First-principles data

| Compound | Space group | Method | Result |
|---|---|---|---|
| LaPd2Ga | R-3m, rhombohedral | MS2 | conventional cell volume (hexagonal axes, Z = 3) 243.6 Å³ |
| RuPt4NiGe4 | Amm2, orthorhombic | DFT (PBEsol) | conventional cell volume 304.2 Å³; number of formula units Z 2 |
| beta-Ag2Te | P21/c | SevenNet-l3i5 (machine-learned potential) | conventional cell volume (Z = 4) 281.8 Å³ |
| stannite ZnAg2SnTe4 | - | HSE06 hybrid DFT | conventional cell volume 518.8 Å³; number of formula units Z 2 |
| Cu2CdSiSTe3 | Cm, monoclinic | BEEF-vdW | conventional cell volume (16 atoms) 430.1 Å³ |
| Ni5PdAl2 | P4/mmm, tetragonal | r2SCAN meta-GGA | conventional cell volume (Z = 1) 92.72 Å³; volume per atom 11.59 Å³ |
| Na3LiBr4 | P-43m | PET-OMat-S (machine-learned potential) | conventional cell volume (8 atoms) 266.7 Å³ |
| TiFe | Pm-3m, cubic | revPBE | conventional cell volume (Z = 1) 26.45 Å³ |
| WPtSe4 | P3m1, trigonal | vdW-DF-C09 | conventional cell volume (6 atoms) 125.4 Å³ |
| PtTa2S4Se2 | C2/m, monoclinic | HSE06+D3(BJ) | conventional cell volume 339.3 Å³; number of atoms in the cell 18 |
| BN | Fmm2, orthorhombic | vdW-DF-cx | conventional cell volume 69.42 Å³; number of formula units Z 4 |
| NiAgCu2 | P2/m, monoclinic | SOGGA | conventional cell volume (Z = 1) 49.30 Å³ |
| InAlPAs | R3m, rhombohedral | PET-MAD-S 1.6 (machine-learned potential) | conventional cell volume (hexagonal axes, 12 atoms) 291.5 Å³; volume per atom 24.29 Å³ |
| Sc6In4S13 | C2/m, monoclinic | r2SCAN meta-GGA | conventional cell volume 1095 Å³; number of formula units Z 2 |
| tetragonal SrTiO3 | I4/mcm | PET-OMat-S (machine-learned potential) | conventional cell volume (Z = 4) 244.7 Å³ |
| Ca3TiO5 | P4/mmm, tetragonal | r2SCAN meta-GGA | conventional cell volume 117.6 Å³; number of formula units Z 1 |